Simulation summary

We ran DFT (PBEsol) on Hf10PbSi (space group C2/m) and found that its density of states N(E) averaged over approximately EF ± 0.4 eV is 0.985 states/eV per atom, its arithmetic mean of the Voigt and Reuss shear moduli is 47.24 GPa, its VRH Young's modulus is 124.3 GPa, its Poisson's ratio (Hill) is 0.316, its isotropic aggregate VP is 3.612 km/s and its shear sound speed (polycrystalline) is 1.873 km/s.

When PtPd3Sb (space group C2/m) is calculated with HSE06 hybrid DFT (remark: doubtful: this method may have relaxed the cell to another structure than the given one), the density of states N(E) averaged over approximately EF ± 0.4 eV is 0.351 states/eV per atom.

When LaNi3GaB (space group P-31m) is calculated with r2SCAN meta-GGA, the density of states N(E) averaged over approximately EF ± 0.4 eV is 0.608 states/eV per atom.

We ran AM05 on ZrPtGe (space group Pnma) (-0.5% (001) biaxial strain) and found that its density of states N(E) averaged over approximately EF ± 0.4 eV is 0.291 states/eV per atom.

We ran HSE06 hybrid DFT on Sr2PtI (space group P21/m) and found that its density of states N(E) averaged over approximately EF ± 0.4 eV is 0.320 states/eV per atom.

When a neutral hafnium antisite on the zirconium site (Hf(Zr)) (site 1 of 2) in HfZr2MoC4 (space group R3m) (32-site supercell) is calculated with r2SCAN+SOC (remark: doubtful: the cells may differ in a second way, such as a distortion that only some of them made, so their differences needn't come from the stated change), the density of states N(E) averaged over approximately EF ± 0.4 eV is 0.236 states/eV per atom.

We ran r2SCAN meta-GGA on MnRh7 (space group Fm-3m) and found that its density of states N(E) averaged over approximately EF ± 0.4 eV is 1.169 states/eV per atom and its max. atomic spin moment ms is 3.900 μ_B.

We ran DFT-LDA on In6Se3S2 (space group R-3m) and found that its density of states N(E) averaged over approximately EF ± 0.4 eV is 0.223 states/eV per atom.

When PtZn7 (space group Fm-3m) is calculated with DFT (PBEsol), the density of states N(E) averaged over approximately EF ± 0.4 eV is 0.243 states/eV per atom.

When the neutral tantalum self-interstitial (Ta(i)) in TaWMoP3 (space group Pmm2) (48-site supercell) is calculated with r2SCAN meta-GGA, the density of states N(E) averaged over approximately EF ± 0.4 eV is 0.408 states/eV per atom.

When Ni17PtSi6 (space group C2) is calculated with rev-vdW-DF2, the density of states N(E) averaged over approximately EF ± 0.4 eV is 0.774 states/eV per atom.

When FePt6Ni (space group P4/mmm) (+4.5% (001) biaxial strain) is calculated with optB88-vdW, the density of states N(E) averaged over approximately EF ± 0.4 eV is 1.307 states/eV per atom, the spin polarisation of the electronic states near the Fermi level is -14.68 % and the max. atomic spin moment ms is 3.253 μ_B.

When URe2 (space group P63/mmc) (+3% uniaxial strain along [0001]) is calculated with r2SCAN meta-GGA, the density of states N(E) averaged over approximately EF ± 0.4 eV is 1.639 states/eV per atom and the longitudinal stress in uniaxial tension (+) or compression (−) is 5.024 GPa.

When BaSr2Ag3O6 (space group C2/m) is calculated with vdW-DF, the density of states N(E) averaged over approximately EF ± 0.4 eV is 0.255 states/eV per atom and the energy of mixing ΔE_mix (reference states: SrAgO2 and BaAgO2, both in space group P4/mmm) is 6.731 meV per atom.

We ran optB88-vdW on MnB (space group I41/amd) and found that its density of states N(E) averaged over approximately EF ± 0.4 eV is 0.759 states/eV per atom, its spin polarisation of the electronic states near the Fermi level is 25.23 % and its max. atomic spin moment ms is 1.494 μ_B.

When a neutral missing silver atom (v(Ag)) in Pt7Ag (space group Fm-3m) (32-site supercell) is calculated with r2SCAN+SOC, the density of states N(E) averaged over approximately EF ± 0.4 eV is 1.094 states/eV per atom.

We ran HSE06 hybrid DFT on a substitutional gold impurity at the platinum site (Au(Pt)) (next to 12 Pt) in Pt7Cu (space group Fm-3m) (substitution level 1/28) and found that its density of states N(E) averaged over approximately EF ± 0.4 eV is 0.815 states/eV per atom.

We ran DFT (PBEsol) on Fe6AlGa (space group P4/mmm) (1/1 superlattice) and found that its density of states N(E) averaged over approximately EF ± 0.4 eV is 0.994 states/eV per atom, its spin polarisation of the electronic states near the Fermi level is -22.68 % and its max. atomic spin moment ms is 2.413 μ_B.

When Sn2Mo2SSe7 (space group P3m1) is calculated with rev-vdW-DF2, the density of states N(E) averaged over approximately EF ± 0.4 eV is 0.291 states/eV per atom.

We ran r2SCAN meta-GGA on Y3IrNi2Al3 (space group P-62m) and found that its density of states N(E) averaged over approximately EF ± 0.4 eV is 0.746 states/eV per atom.

When LaZrMn4 (space group F-43m) (1/1 superlattice) is calculated with rSCAN, the density of states N(E) averaged over approximately EF ± 0.4 eV is 1.057 states/eV per atom, the spin polarisation of the electronic states near the Fermi level is -33.68 % and the max. atomic spin moment ms is 3.587 μ_B.

When the neutral tellurium self-interstitial (Te(i)) in La5Zn2Te (space group I4/mcm) (32-site supercell) is calculated with r2SCAN+D4, the density of states N(E) averaged over approximately EF ± 0.4 eV is 0.936 states/eV per atom.

When a substitutional nickel impurity at the cobalt site (Ni(Co)) (site 2 of 2) in MnFeCo2 (space group I-4m2) (10% Ni-doped) is calculated with HSE06 hybrid DFT (remark: doubtful: the cell isn't fully relaxed), the density of states N(E) averaged over approximately EF ± 0.4 eV is 0.199 states/eV per atom, the spin polarisation of the electronic states near the Fermi level is 15.36 %, the net μ_spin per cell is 54.01 μ_B and the max. atomic spin moment ms is 4.068 μ_B.

We ran DFT (PBEsol) on CeCuHf2N4 (space group Cmcm) and found that its density of states N(E) averaged over approximately EF ± 0.4 eV is 0.920 states/eV per atom, its spin polarisation of the electronic states near the Fermi level is 38.15 % and its max. atomic spin moment ms is 0.354 μ_B.